Task: estimate the r²SCAN with HSE06 band edges result for interstitial Ta in rhombohedral AlF₃.
Answer: zero phonon line (electron capture at charge +3) 5.72 eV and mean phonon energy (electron capture at charge +3) 42 meV